Simulation summary

Compound & Symmetry & Case & Method & Remark & Result \\
\hline
orthorhombic FeUO$_4$ & Pca2$_1$, #29 & - & r2SCAN+U & - & entropy of lattice vibrations at 50 K 9.0 J/(mol K); entropy of lattice vibrations at 100 K 33.6 J/(mol K); entropy of lattice vibrations at 200 K 87.6 J/(mol K); entropy of lattice vibrations at 298 K 132.6 J/(mol K); entropy of lattice vibrations at 600 K 225.6 J/(mol K); entropy of lattice vibrations at 1000 K 299.4 J/(mol K) \\
tetragonal Cu$_2$BeGeSe$_4$ & I$\bar{4}$2m, #121 & - & r²SCAN & - & heat capacity C$_v$ at 50 K 58.4 J/(mol K); heat capacity C$_v$ at 100 K 118.4 J/(mol K); heat capacity C$_v$ at 200 K 167.2 J/(mol K); heat capacity C$_v$ at 298 K 183.2 J/(mol K); heat capacity C$_v$ at 600 K 195.2 J/(mol K); heat capacity C$_v$ at 1000 K 197.6 J/(mol K) \\
Nb2Pt3S6Se4 & P3m1 & - & PBEsol+DMFT & - & γ$_{el}$ 14.76 mJ/(mol K²) \\
Co4InS8 & F-43m & (001) surface, 9.6 Å film & PBEsol+DMFT & - & γ$_{el}$ 19.62 mJ/(mol K²) \\
cubic Mg$_6$HfO$_8$ & Fm$\bar{3}$m, #225 & - & r²SCAN & - & entropy of lattice vibrations at 50 K 8 J/(mol K); entropy of lattice vibrations at 100 K 39 J/(mol K); entropy of lattice vibrations at 200 K 141 J/(mol K); entropy of lattice vibrations at 298 K 243 J/(mol K); entropy of lattice vibrations at 600 K 466 J/(mol K); entropy of lattice vibrations at 1000 K 650 J/(mol K) \\
melt-quenched amorphous SnGeTe (atomic ratio Sn:Ge:Te = 8:39:53) & - & - & r2SCAN+rVV10 & a learned potential made the glass & vibrational contribution to the entropy at 300 K 5.60 k_B per atom; E$_{ZPE}$ 20.1 meV/atom \\
tetragonal La$_2$RhPd$_4$Sb$_3$ & P$\bar{4}$m2, #115 & - & r²SCAN & - & E_above_hull 109 meV/atom; cohesive energy E$_c$ 4.56 eV per atom; DOS at E$_F$ 0.69 per eV per atom; bare Sommerfeld coefficient 16.3 mJ/(mol K²); mass per unit volume 8.97 g/cm^3; ΔE$_f$ with SOC -0.823 eV per atom \\
triclinic SrFe$_2$(P$_2$O$_7$)$_2$ & P$\bar{1}$, #2 & - & r2SCAN+U & - & heat capacity C$_v$ at 50 K 50 J/(mol K); heat capacity C$_v$ at 100 K 136 J/(mol K); heat capacity C$_v$ at 200 K 262 J/(mol K); heat capacity C$_v$ at 298 K 338 J/(mol K); heat capacity C$_v$ at 600 K 449 J/(mol K); heat capacity C$_v$ at 1000 K 494 J/(mol K) \\